hexagonal lithium phosphide, P-site Se (Se_P), in the growth that favours it most; r²SCAN with HSE06 band edges; E_f(q = +1, E_F = E_VBM) -1.08 eV; E_f(q = 0, E_F = E_VBM) 0.18 eV
BaSi6ON8 (space group No. 44), Si monovacancy (V_Si), site 4d at 0 0.34 0.46, in the growth that favours it most; r²SCAN with HSE06 band edges; E_f(q = +4, E_F = E_VBM) 6.09 eV; E_f(q = +3, E_F = E_VBM) 6.35 eV; E_f(q = +2, E_F = E_VBM) 6.66 eV; E_f(q = +1, E_F = E_VBM) 8.33 eV; E_f(q = -3, E_F = E_VBM) 15.23 eV; E_f(q = -4, E_F = E_VBM) 18.14 eV
Ho2Si4CN6 (space group No. 14), N monovacancy (V_N), site 4e at 0.26 0.53 0.78, in the growth that favours it most; r²SCAN with HSE06 band edges (remark: further charges may be stable); E_f(q = +3, E_F = E_VBM) -3.00 eV; E_f(q = +2, E_F = E_VBM) -1.81 eV; E_f(q = +1, E_F = E_VBM) -0.86 eV; E_f(q = 0, E_F = E_VBM) 2.66 eV; E_f(q = -1, E_F = E_VBM) 6.20 eV
Sc4In2O9 (space group No. 165), Sc monovacancy (V_Sc), site 4d at 1/3 2/3 0.31, in the growth that favours it most; r²SCAN with HSE06 band edges; E_f(q = +3, E_F = E_VBM) 2.60 eV; E_f(q = +2, E_F = E_VBM) 3.15 eV; E_f(q = +1, E_F = E_VBM) 4.38 eV; E_f(q = 0, E_F = E_VBM) 5.92 eV; E_f(q = -1, E_F = E_VBM) 7.34 eV; E_f(q = -2, E_F = E_VBM) 8.57 eV
Ag2ZnSiS4 (space group No. 31), Zn monovacancy (V_Zn), in the growth that favours it most; r²SCAN with HSE06 band edges; E_f(q = +2, E_F = E_VBM) 2.07 eV; E_f(q = -2, E_F = E_VBM) 2.75 eV
Ag3AuSeS (space group No. 199), Ag-site Co (Co_Ag), site 12b at 0.37 0 0.25, in the growth that favours it most; r²SCAN with HSE06 band edges (remark: further charges may be stable); E_f(q = +1, E_F = E_VBM) 0.59 eV
scandium aluminate perovskite, O-site N (N_O), site 8d at 0.19 0.56 0.69, in the growth that favours it most; r²SCAN with HSE06 band edges (remark: further charges may be stable); E_f(q = +3, E_F = E_VBM) -1.21 eV; E_f(q = +2, E_F = E_VBM) -0.04 eV; E_f(q = +1, E_F = E_VBM) 1.12 eV; E_f(q = 0, E_F = E_VBM) 2.56 eV; E_f(q = -1, E_F = E_VBM) 4.78 eV
CuScS2 (space group No. 156), H interstitial (H_i), in the growth that favours it most; r²SCAN with HSE06 band edges; E_f(q = +1, E_F = E_VBM) 0.97 eV; E_f(q = -1, E_F = E_VBM) 3.24 eV
Pb2(SO4)F2 (lead fluoride sulfate) (space group No. 15), O monovacancy (V_O), site 8f at -0.01 0.26 0.61, in the growth that favours it most; r²SCAN with HSE06 band edges (remark: further charges may be stable); E_f(q = +2, E_F = E_VBM) -2.20 eV; E_f(q = +1, E_F = E_VBM) -0.44 eV; E_f(q = 0, E_F = E_VBM) 0.74 eV
Cu2CdSnTe3S (space group No. 8), Cd-site Nd (Nd_Cd), in the growth that favours it most; r²SCAN+rVV10 with HSE06 band edges (remark: further charges may be stable); E_f(q = +1, E_F = E_VBM) 1.63 eV; E_f(q = -1, E_F = E_VBM) 3.25 eV
clinopyroxene CaZnGe2O6 (space group No. 15), Ca-site La (La_Ca), in the growth that favours it most; r²SCAN with HSE06 band edges; E_f(q = +1, E_F = E_VBM) -2.68 eV
Sr4Ta2O9 (space group No. 176), Sr self-interstitial (Sr_i), in the growth that favours it most; r²SCAN with HSE06 band edges (remark: further charges may be stable); E_f(q = +2, E_F = E_VBM) -6.21 eV; E_f(q = +1, E_F = E_VBM) -2.40 eV; E_f(q = 0, E_F = E_VBM) 2.56 eV